DFT results

crystal  space group  method  ρ × λ (worst axis) [×10⁻¹⁶ Ω m²]
Ti4AgIn  Cmmm  DFT (r2SCAN)  23.7
Pd15Zn4Sb  P4/mmm  DFT (r2SCAN)  16.8